formula & symmetry & system & method & result \\
\hline
iron arsenide (Fe5As4) & I4/m & - & r²SCAN & energy above the hull (EAH) 6 meV per atom; atomisation energy per atom 3.96 eV/atom; D(E_F) 0.38 per eV per atom; unrenormalized Sommerfeld coefficient γ_0 8.01 mJ/(mol K²); ρ_calc 7.29 g/cc \\
iron silicide (Fe2Si3) & P-3m1 & - & r²SCAN & energy above the hull (EAH) 107 meV per atom; atomisation energy per atom 4.84 eV/atom; D(E_F) 0.62 per eV per atom; unrenormalized Sommerfeld coefficient γ_0 7.25 mJ/(mol K²); ρ_calc 5.59 g/cc \\
intermetallic Ba3In2Sn4 & C2/m & - & r²SCAN & energy above the hull (EAH) 20 meV per atom; atomisation energy per atom 3.34 eV/atom; D(E_F) 0.13 per eV per atom; unrenormalized Sommerfeld coefficient γ_0 2.70 mJ/(mol K²); ρ_calc 5.96 g/cc; energy of formation including the spin-orbit interaction -0.683 eV/atom \\
La2LuNiAl3Ge2 & Amm2 & +1% uniaxial strain along [010] & PBEsol+DMFT & electronic specific heat coefficient 10.917 mJ/(mol K²) \\
intermetallic Rh6NiPt & Cmmm & - & PBEsol+DMFT & electronic specific heat coefficient 43.648 mJ/(mol K²) \\
intermetallic Sc5MgIr6 & Immm & - & r²SCAN & energy above the hull (EAH) 0.0 meV per atom; atomisation energy per atom 6.41 eV/atom; D(E_F) 0.26 per eV per atom; unrenormalized Sommerfeld coefficient γ_0 7.2 mJ/(mol K²); ρ_calc 11.95 g/cc; energy of formation including the spin-orbit interaction -1.001 eV/atom \\
zirconium titanium tantalum silicide (Zr3TiTa4Si4) & I4mm & - & PBEsol+DMFT & electronic specific heat coefficient 17.68 mJ/(mol K²) \\
Sc11Zn4In9 & Cmmm & - & r²SCAN & energy above the hull (EAH) 25 meV per atom; atomisation energy per atom 3.49 eV/atom; D(E_F) 0.51 per eV per atom; unrenormalized Sommerfeld coefficient γ_0 28.8 mJ/(mol K²); ρ_calc 5.90 g/cc \\
RbK2Cu2Cl7 & I4/mmm & - & r²SCAN+rVV10 & energy above the hull (EAH) 14 meV per atom; atomisation energy per atom 3.24 eV/atom; D(E_F) 0.20 per eV per atom; unrenormalized Sommerfeld coefficient γ_0 5.6 mJ/(mol K²); ρ_calc 3.12 g/cc \\
Ca3STe2 & P-3m1 & - & r²SCAN & min. optical phonon freq. at Γ (imag. as negative) 75.67 cm⁻¹; average linear thermal expansion coefficient at 300 K 15.06 10⁻⁶/K; in-plane (⊥ c) coefficient of linear thermal expansion at 300 K 15.86 10⁻⁶/K; linear thermal expansivity along c at 300 K 13.45 10⁻⁶/K; heat-capacity-weighted average of the mode Grüneisen parameters at 300 K 1.516; constant-pressure heat capacity (Cp) at 300 K 145.98 J/(mol K) \\
intermetallic Sc3Ag2Ga4 & C2/m & - & r²SCAN & energy above the hull (EAH) 4 meV per atom; atomisation energy per atom 3.77 eV/atom; D(E_F) 0.54 per eV per atom; unrenormalized Sommerfeld coefficient γ_0 11.34 mJ/(mol K²); ρ_calc 6.38 g/cc \\
intermetallic CoPt2Cu(11-20) & R3m & 5.3 Å film & PBEsol+DMFT & electronic specific heat coefficient 69.44 mJ/(mol K²) \\
yttrium iron cobalt silicide (Y2Fe3CoSi4) & P4/nmm & double counting: fixed, bands: r2scan, kelvin: 600 & r²SCAN+DMFT at 600 K with a fixed double counting & spectral weight on magnetic ions normalised to the total at the poorer edge of the DMFT energy gap, assigned 0 if there is no gap or a broad band sets it 0.00 %; electronic heat capacity coefficient by DMFT 54 mJ/(mol K²) \\
BiMnO(PO4) & P21/c & - & r²SCAN+U & C_V,m at 50 K 31.2 J/(mol K); C_V,m at 100 K 70.4 J/(mol K); C_V,m at 200 K 117.6 J/(mol K); C_V,m at 298 K 144.0 J/(mol K); C_V,m at 600 K 179.2 J/(mol K); C_V,m at 1000 K 191.2 J/(mol K) \\
intermetallic La5Bi3 & P63/mcm & - & r²SCAN+rVV10 & energy above the hull (EAH) 12 meV per atom; atomisation energy per atom 4.61 eV/atom; D(E_F) 0.72 per eV per atom; unrenormalized Sommerfeld coefficient γ_0 13.68 mJ/(mol K²); ρ_calc 8.06 g/cc; energy of formation including the spin-orbit interaction -0.991 eV/atom \\
Mn5SiB2 & I4/mcm & - & r²SCAN & constant-pressure heat capacity at 300 K 164.8 J/(mol K); specific heat capacity at 300 K 0.508 kJ/(kg K); electronic part of the specific heat 3.2 J/(mol K) \\
lithium lanthanum plutonium nitride (LiLaPu2N4) & Cmcm & - & r²SCAN & energy above the hull (EAH) 0.0 meV per atom; atomisation energy per atom 5.30 eV/atom; D(E_F) 0.04 per eV per atom; unrenormalized Sommerfeld coefficient γ_0 0.72 mJ/(mol K²); ρ_calc 10.07 g/cc; energy of formation including the spin-orbit interaction -1.443 eV/atom \\
ScAuGe & P63mc & - & r²SCAN & lattice vibrational entropy at 50 K 14.7 J/(mol K); lattice vibrational entropy at 100 K 41.4 J/(mol K); lattice vibrational entropy at 200 K 83.1 J/(mol K); lattice vibrational entropy at 298 K 111.0 J/(mol K); lattice vibrational entropy at 600 K 162.0 J/(mol K); lattice vibrational entropy at 1000 K 199.8 J/(mol K) \\
Ba2GeO4 & P21/m & - & r²SCAN & C_V,m at 50 K 44.8 J/(mol K); C_V,m at 100 K 83.3 J/(mol K); C_V,m at 200 K 123.2 J/(mol K); C_V,m at 298 K 142.8 J/(mol K); C_V,m at 600 K 164.5 J/(mol K); C_V,m at 1000 K 170.8 J/(mol K) \\
lanthanum nickel sulfide (La3Ni2S6) & I4/mmm & -2.4% biaxial strain in the (001) plane & PBEsol+DMFT & electronic specific heat coefficient 24.28 mJ/(mol K²) \\
intermetallic V2W(10-10) & P63/mmc & 4.2 Å film & PBEsol+DMFT & electronic specific heat coefficient 19.794 mJ/(mol K²) \\
ZnMoTeO6 & P21212 & - & r²SCAN+rVV10 & lattice vibrational entropy at 50 K 17.1 J/(mol K); lattice vibrational entropy at 100 K 56.7 J/(mol K); lattice vibrational entropy at 200 K 135.0 J/(mol K); lattice vibrational entropy at 298 K 198.0 J/(mol K); lattice vibrational entropy at 600 K 331.2 J/(mol K); lattice vibrational entropy at 1000 K 440.1 J/(mol K) \\
IrCoGe & P4/nmm & - & PBEsol+DMFT & electronic specific heat coefficient 13.761 mJ/(mol K²) \\
calcium manganese niobium nitride (Ca4MnNb3N8) & R-3m & - & r²SCAN & energy above the hull (EAH) 49 meV per atom; atomisation energy per atom 5.58 eV/atom; D(E_F) 0.31 per eV per atom; unrenormalized Sommerfeld coefficient γ_0 11.7 mJ/(mol K²); ρ_calc 5.19 g/cc \\